Computed values

compound & symmetry & system & functional & result \\
\hline
Ag3FeF7 (silver iron fluoride) & Cm, No. 8 & - & r²SCAN+U & mean Bader basin volume (Ag) 17.7 Å³; mean Bader basin volume (Fe) 7.3 Å³; mean Bader basin volume (F) 12.9 Å³ \\
Ba3CaFe2O9 (barium calcium iron oxide) & P-3m1, No. 164 & - & DFT (r2SCAN) & largest spin moment on one atom 2.389 μB \\
BiNiSe (bismuth nickel selenide) & P2_13, No. 198 & (210) face & DFT (r2SCAN) & work function 4.6 eV \\
B-Ta2O5 & C2/c & Ce on Ta's site & DD-RSH-CAM & transition level above valence band (+1/0) 1.66 eV; transition level below conduction band (+1/0) 4.05 eV; transition level above valence band (0/-1) 1.73 eV; transition level below conduction band (0/-1) 3.98 eV; transition level above valence band (-1/-2) 4.29 eV; transition level below conduction band (-1/-2) 1.42 eV \\